DFT results

| Formula | Space group | Method | Result | measured |
|---|---|---|---|---|
| monoclinic Rb3La2BiSe6 | C2/m, #12 | r²SCAN shifted to the HSE06 gap + spin-orbit coupling | refractive index at long wavelengths 2.46; electronic permittivity 6.05; refractive index at 589 nm 2.75; birefringence at long wavelengths 0.182; birefringence at 589 nm 0.288; Abbe number 4.4 | - |
| hexagonal Na6WP4 | P6_3mc, #186 | r²SCAN shifted to the HSE06 gap | refractive index at long wavelengths 2.64; electronic permittivity 7.00; refractive index at 589 nm 4.12; birefringence at long wavelengths 0.043; birefringence at 589 nm 0.951; onset of direct absorption at 1 per μm 1.92 eV | - |
| monoclinic C6H5NO4S | P2_1/c, #14 | r²SCAN+rVV10 shifted to the HSE06 gap | refractive index at long wavelengths 1.85; electronic permittivity 3.42; refractive index at 589 nm 1.94; birefringence at long wavelengths 0.264; birefringence at 589 nm 0.274; Abbe number 11 | - |
| orthorhombic NiPS | Pbcn, #60 | r²SCAN+rVV10 shifted to the HSE06 gap | refractive index at long wavelengths 3.28; electronic permittivity 10.8; refractive index at 589 nm 3.80; birefringence at long wavelengths 0.479; birefringence at 589 nm 0.479; onset of direct absorption at 1 per μm 2.24 eV | - |
| orthorhombic TiF4 | Pnma, #62 | r²SCAN+rVV10 shifted to the HSE06 gap | refractive index at long wavelengths 1.60; electronic permittivity 2.56; refractive index at 589 nm 1.62; birefringence at long wavelengths 0.123; birefringence at 589 nm 0.131; Abbe number 43 | - |
| orthorhombic Sc2Se3 | Immm, #71 | r²SCAN shifted to the HSE06 gap | refractive index at long wavelengths 2.82; electronic permittivity 7.95; refractive index at 589 nm 3.31; birefringence at long wavelengths 0.108; birefringence at 589 nm 0.330; onset of direct absorption at 1 per μm 2.20 eV | - |
| monoclinic Pb2MgBr6 | C2/m, #12 | r²SCAN shifted to the HSE06 gap + spin-orbit coupling | refractive index at long wavelengths 2.23; electronic permittivity 4.96; refractive index at 589 nm 2.35; birefringence at long wavelengths 0.052; birefringence at 589 nm 0.066; Abbe number 13 | - |
| trigonal KAgTcCl6 | P-31c, #163 | r²SCAN+rVV10 shifted to the HSE06 gap | refractive index at long wavelengths 1.91; electronic permittivity 3.65; refractive index at 589 nm 2.03; birefringence at long wavelengths 0.082; birefringence at 589 nm 0.153; onset of direct absorption at 1 per μm 2.63 eV | - |
| monoclinic CuMn3Cl8 | C2/m, #12 | r²SCAN+U+rVV10 shifted to the HSE06 gap | refractive index at long wavelengths 1.88; electronic permittivity 3.53; refractive index at 589 nm 2.02; birefringence at long wavelengths 0.099; birefringence at 589 nm 0.250; onset of direct absorption at 1 per μm 2.01 eV | - |
| triclinic C28H34CoN4O12 | P-1, #2 | r²SCAN+rVV10 shifted to the HSE06 gap | refractive index at long wavelengths 1.68; electronic permittivity 2.84; refractive index at 589 nm 1.71; birefringence at long wavelengths 0.243; birefringence at 589 nm 0.269; Abbe number 31 | - |
| monoclinic CuGeF6 | P2_1/c, #14 | r²SCAN shifted to the HSE06 gap | refractive index at long wavelengths 1.47; electronic permittivity 2.17; refractive index at 589 nm 1.48; birefringence at long wavelengths 0.035; birefringence at 589 nm 0.038; Abbe number 75 | - |
| rhombohedral Pb3Bi2Se6 | R-3m, #166 | r²SCAN shifted to the HSE06 gap + spin-orbit coupling | refractive index at long wavelengths 4.84; electronic permittivity 23.4; refractive index at 589 nm 5.01; birefringence at long wavelengths 0.300; birefringence at 589 nm 0.120; onset of direct absorption at 1 per μm 0.43 eV | - |
| monoclinic N2S3O | Cc, #9 | r²SCAN+rVV10 shifted to the HSE06 gap | refractive index at long wavelengths 2.13; electronic permittivity 4.52; refractive index at 589 nm 2.28; birefringence at long wavelengths 0.544; birefringence at 589 nm 0.728; Abbe number 7.3 | - |
| triclinic MnGa2Te3S | P1, #1 | r²SCAN+rVV10 shifted to the HSE06 gap | refractive index at long wavelengths 2.77; electronic permittivity 7.66; refractive index at 589 nm 3.13; birefringence at long wavelengths 0.082; birefringence at 589 nm 0.186; onset of direct absorption at 1 per μm 2.41 eV | - |
| monoclinic C18H16 | P2_1/c, #14 | r²SCAN+rVV10 shifted to the HSE06 gap | refractive index at long wavelengths 2.18; electronic permittivity 4.76; birefringence at long wavelengths 1.284; birefringence at 589 nm 2.699; onset of direct absorption at 1 per μm 2.43 eV | - |
| orthorhombic BaCaMgAsP | Cmc2_1, #36 | r²SCAN+rVV10 shifted to the HSE06 gap | refractive index at long wavelengths 2.79; electronic permittivity 7.78; refractive index at 589 nm 3.30; birefringence at long wavelengths 0.053; birefringence at 589 nm 0.106; onset of direct absorption at 1 per μm 1.89 eV | - |
| monoclinic Li4PbTiO6 | C2, #5 | r²SCAN shifted to the HSE06 gap | refractive index at long wavelengths 2.08; electronic permittivity 4.31; refractive index at 589 nm 2.15; birefringence at long wavelengths 0.130; birefringence at 589 nm 0.155; Abbe number 19 | - |
| PbSO4 | Pnma | r²SCAN shifted to the HSE06 gap + spin-orbit coupling | refractive index at long wavelengths 1.85; electronic permittivity 3.42; refractive index at 589 nm 1.88; birefringence at long wavelengths 0.008; birefringence at 589 nm 0.009; Abbe number 35 | refractive index 1.88 (anglesite, at 589 nm, birefringent), size of the birefringence 0.017 (anglesite, single crystal, at 589 nm, natural gem crystal) |
| rhombohedral Li2GeTeO6 | R3, #146 | r²SCAN shifted to the HSE06 gap | refractive index at long wavelengths 1.81; electronic permittivity 3.28; refractive index at 589 nm 1.83; birefringence at long wavelengths 0.066; birefringence at 589 nm 0.070; Abbe number 50 | - |
| orthorhombic K6GaP5 | Pmmn, #59 | r²SCAN+rVV10 shifted to the HSE06 gap | refractive index at long wavelengths 2.37; electronic permittivity 5.63; refractive index at 589 nm 2.59; birefringence at long wavelengths 0.470; birefringence at 589 nm 0.822; onset of direct absorption at 1 per μm 1.42 eV | - |
| monoclinic Pd2SnO6 | C2/m, #12 | r²SCAN+rVV10 shifted to the HSE06 gap | refractive index at long wavelengths 2.58; electronic permittivity 6.67; refractive index at 589 nm 2.76; birefringence at long wavelengths 0.567; birefringence at 589 nm 0.657; Abbe number 11 | - |
| triclinic La4Zr3O12 | P-1, #2 | r²SCAN shifted to the HSE06 gap | refractive index at long wavelengths 2.03; electronic permittivity 4.12; refractive index at 589 nm 2.07; birefringence at long wavelengths 0.038; birefringence at 589 nm 0.041; Abbe number 39 | - |
| triclinic C16H11AgF2N3O2P | P-1, #2 | r²SCAN+rVV10 shifted to the HSE06 gap | refractive index at long wavelengths 1.90; electronic permittivity 3.59; refractive index at 589 nm 2.03; birefringence at long wavelengths 0.825; birefringence at 589 nm 1.054; onset of direct absorption at 1 per μm 2.64 eV | - |
| monoclinic KCd2P3O10 | P2_1/m, #11 | r²SCAN shifted to the HSE06 gap | refractive index at long wavelengths 1.65; electronic permittivity 2.72; refractive index at 589 nm 1.66; birefringence at long wavelengths 0.013; birefringence at 589 nm 0.014; Abbe number 70 | - |